| Crystal | Space group | Functional | Remark | Result |
|---|---|---|---|---|
| Y₃AuCu₂ | P4/mmm | optB88-vdW | - | conventional cell volume (Z = 1) 129.5 Å³; volume per atom 21.59 Å³ |
| RbLaTl₂I₆ | R3 | revM06 | doubtful: it relaxed to a cell whose proportions differ from the given one's by over 8% | unit-cell volume (hexagonal axes) 1508 Å³; number of formula units Z 3 |
| Ge₂Ga₂O₅ | P-3m1 | rev-vdW-DF2 | - | unit cell volume (9 atoms) 107.0 Å³; volume per atom 11.89 Å³ |
| ZnPbHg₄S₂Se₄ | Cm | HSE06 | - | unit-cell volume (24 atoms) 683.1 Å³ |
| AgCuSn₄ | P4/mmm | r²SCAN+D3(BJ) | - | unit cell volume 140.4 Å³; number of formula units Z 1; volume per atom 23.39 Å³ |
| YPtSb | F-43m | PBEsol | - | conventional cell volume 278.3 Å³; number of atoms in the cell 12; volume per atom 23.19 Å³ |
| YSc₂UO₆ | Pmc2₁ | r2SCAN | - | conventional cell volume 252.4 Å³; number of formula units Z 2 |
| ThV₂O₆ | Cmmm | r²SCAN+U | - | unit cell volume 436.7 Å³; number of formula units Z 4 |
| NiFeS₄ | P2₁/c | r2SCAN | - | conventional cell volume 170.4 Å³; number of formula units Z 2; volume per atom 14.20 Å³ |
| Pd₃CuIn₂ | P4/mmm | HSE12s | - | unit cell volume (Z = 1) 96.61 Å³; volume per atom 16.10 Å³ |
| La₅Y₃O₁₂ | Pm | HSE06 | - | cell volume V 940.2 Å³; number of formula units Z 3 |
| B1 ThC | - | OFR2 | - | unit cell volume (8 atoms) 150.8 Å³; volume per atom 18.85 Å³ |
| SrCu₂O₂ | I4₁/amd | r2SCAN | - | unit cell volume 293.2 Å³; number of atoms in the cell 20 |
| V₄Nb₃ | R-3m | SG4 | - | volume of the unit cell (hexagonal axes) 315.4 Å³; number of atoms in the cell 21 |
| InAlP2 | P-4m2 | r2SCAN | - | unit cell volume 184.0 Å³; number of formula units Z 2 |
| YInAlGaO6 | R3 | PBEsol | - | unit cell volume (hexagonal axes) 335.0 Å³; number of formula units Z 3; volume per atom 11.17 Å³ |
| NiAs-type AlP | - | LAK | - | cell volume V 63.74 Å³; number of atoms in the cell 4 |
| Ag2AuTlTiSe4 | P-42m | mBEEF | - | conventional cell volume 257.1 Å³; number of atoms in the cell 9 |
| TiAu₄ | C2/m | PET-MAD-S 1.6 (machine-learned potential) | - | conventional cell volume 174.1 Å³; number of atoms in the cell 10 |
| Y₃In₂BN₆ | P4mm | r2SCAN | - | cell volume V 159.4 Å³; number of formula units Z 1 |
| Zr₃RuPt₂ | P4/mmm | SG4 | - | unit-cell volume (6 atoms) 106.7 Å³ |
| BaCuGaP2 | I-4m2 | TPSS | - | unit cell volume 205.1 Å³; number of atoms in the cell 10 |
| Mg₂Cd₅S₇ | R3m | PBEsol | - | unit cell volume (hexagonal axes, 42 atoms) 1014 Å³ |
| Mg₃ZnO₄ | R-3m | rigid-ion Morse (force field) | - | cell volume (hexagonal axes) 225.8 Å³; number of formula units Z 3; volume per atom 9.407 Å³ |
| Au₂AgIn | Pmmn | r2SCAN | - | unit cell volume (Z = 2) 147.1 Å³ |
| Ga5B3N6As2 | P3m1 | HSE06 | - | conventional cell volume 188.2 Å³; number of formula units Z 1 |
| KInI₃ | R3 | r2SCAN | - | conventional cell volume (hexagonal axes, 30 atoms) 1346 Å³ |
| NiIrGe₂ | P2₁/m | r2SCAN | - | unit cell volume (Z = 2) 117.1 Å³; volume per atom 14.64 Å³ |
| CuAl2-type Zr₂Ni | - | HSE06+D3 | - | unit cell volume (Z = 4) 207.1 Å³ |
| Mg4Pt2PdZn | C2/m | r2SCAN | - | unit cell volume 252.6 Å³; number of atoms in the cell 16 |
| Mo3NbN4 | Pm-3m | PBE | - | unit cell volume 82.73 Å³; number of atoms in the cell 8 |
| AlB2-type HfB2 | P6/mmm | CHGNet 0.3.0 (machine-learned potential) | - | volume of the unit cell (3 atoms) 29.95 Å³ |